Compound, Symmetry, Theory, Computed band gap [eV]
C10H5ClF2N2OS, "P-1, no. 2", r2SCAN+rVV10, 2.9
Ba2CoO4, P21/c, DFT-HSE06, 3.1